Simulation summary

non-crystalline Bi0.5Pb0.36Zr0.14O1.39 | r2SCAN+rVV10 (remark: a learned potential made the glass; the cells have voids) | density 7.72 g/cm³
trigonal indium carbide (In3C) (space group P-3, No. 147) | DFT (r2SCAN) | density 6.20 g/cm³ | cohesive energy 3.65 eV/atom | states at Fermi level 0.40 per eV per atom
non-crystalline Si0.58Al0.24Sr0.11B0.07O1.73 | r2SCAN+rVV10 (remark: a learned potential made the glass) | density 2.61 g/cm³
non-crystalline B0.6Si0.4O1.7 | r2SCAN+rVV10 (remark: a learned potential made the glass) | density 2.012 g/cm³ | Young's modulus 32.492 GPa | mean coordination of the cations 3.391 | mean bond length 1.485 Å | formation energy -2.709 eV/atom
monoclinic Sb2AsSe2 (space group C2/m, No. 12) | r2SCAN+rVV10 | density 5.95 g/cm³ | energy above competing phases -4 meV/atom | cohesive energy 3.01 eV/atom
monoclinic Sr-Pd-Bi compound SrPd2Bi2 (space group C2/m, No. 12) | r2SCAN+rVV10 | density 9.31 g/cm³
orthorhombic Cu2SrSiS4 (space group I222, No. 23) | DFT (r2SCAN) | density 3.80 g/cm³ [experiment: Cu2SrSiS4 (phase not stated): density = 3.825 g/cm³ (X-ray density, trigonal)]
Y3AgAl (space group Cmcm) | DFT (r2SCAN) | density 5.11 g/cm³
hexagonal lanthanum platinum boride (LaPt6B2) (space group P6/mmm, No. 191) | DFT (r2SCAN) | density 14.55 g/cm³ | energy above competing phases -74 meV/atom | cohesive energy 6.34 eV/atom | states at Fermi level 0.30 per eV per atom
tetragonal InTlSe2 | DFT (r2SCAN) | density 6.87 g/cm³ | energy above competing phases -41 meV/atom | cohesive energy 3.06 eV/atom [experiment: density = 7.18 g/cm³ (tetragonal, single crystal, 293 K)]
orthorhombic Fe-Pd compound FePd2 (space group Fddd, No. 70) | DFT (r2SCAN) | density 10.34 g/cm³ | energy above competing phases 53 meV/atom | cohesive energy 4.40 eV/atom | states at Fermi level 0.38 per eV per atom
orthorhombic barium manganese oxide (Ba4Mn3O10) (space group Cmce, No. 64) | r2SCAN+U | density 6.08 g/cm³ | energy above competing phases -10 meV/atom